Simulation summary

Hg4SSeTe2 in P1 by r²SCAN => cell volume V 505.2 Å³, number of atoms in the cell 16
CaGeH2O4 in P21/c by GGA-PBE => cell volume V (16 atoms) 149.9 Å³
rocksalt AgCl in Fm-3m by DFT-LDA => cell volume V (8 atoms) 153.8 Å³
Ge2S3Sn in P-3m1 by GGA-PBE => cell volume V (6 atoms) 129.3 Å³, volume per atom 21.55 Å³
Ge3Si2C in Cm by GGA-PBEsol => cell volume V 210.8 Å³, number of atoms in the cell 12, volume per atom 17.57 Å³
calcite CCaO3 by GGA-PBE => cell volume V (hexagonal axes) 380.1 Å³, number of atoms in the cell 30
La2O5Si in C2/c by GGA-PBEsol => cell volume V (Z = 12) 1545 Å³, volume per atom 16.09 Å³
PdVZr2 in P4/mmm by r²SCAN => cell volume V (4 atoms) 74.24 Å³
NiAs-type PtSn in P63/mmc by MACE-MPA-0 (machine-learned potential) => cell volume V 83.72 Å³, number of atoms in the cell 4, volume per atom 20.93 Å³
HfKNbO6Sr in F-43m by B1WC => cell volume V 521.8 Å³, number of formula units Z 4
Mg6SSe4Te in Cm by r²SCAN => cell volume V 642.7 Å³, number of formula units Z 2
Mo2C in Pnma by OFR2 => cell volume V (Z = 4) 147.9 Å³